1. WAlSi in P3_212, #153: r²SCAN elastic constant (C11) 404 GPa, elastic constant (C12) 89.3 GPa, elastic constant (C13) 98.7 GPa, elastic constant (C33) 481 GPa, elastic constant (C44) 110 GPa, elastic constant (C15) -4.8 GPa
2. Cu2Au5Zn in I4/mmm, #139: r²SCAN elastic constant (C11) 174 GPa, elastic constant (C12) 135 GPa, elastic constant (C13) 144 GPa, elastic constant (C33) 164 GPa, elastic constant (C44) 43.2 GPa, elastic constant (C66) 22.6 GPa
3. calcium metaborate in Pbcn, #60: r²SCAN elastic constant (C44) 17.1 GPa, elastic constant (C55) 28.1 GPa, elastic constant (C66) 72.2 GPa
4. Ba2MgGa2As4 in C2/m: r2SCAN+rVV10 elastic constant (C11) 71.4 GPa, elastic constant (C12) 21.9 GPa, elastic constant (C13) 30.4 GPa, elastic constant (C22) 117 GPa, elastic constant (C23) 29.4 GPa, elastic constant (C33) 101 GPa